First-principles data

trigonal NiGeSbO₆ (P3̄1c)
functional: r2SCAN+U
spacing between the uppermost valence band and the next one of like spin: 0.00 eV

tetragonal Cs₂MnBr₅ (P4/mmm)
functional: r2SCAN+U+rVV10
spacing between the uppermost valence band and the next one of like spin: 0.07 eV

trigonal KMgRuCl₆ (P312)
functional: r2SCAN+rVV10
spacing between the uppermost valence band and the next one of like spin: 0.01 eV

RbMnPS4 (I4/mcm)
functional: r2SCAN+rVV10
spacing between the uppermost valence band and the next one of like spin: 0.00 eV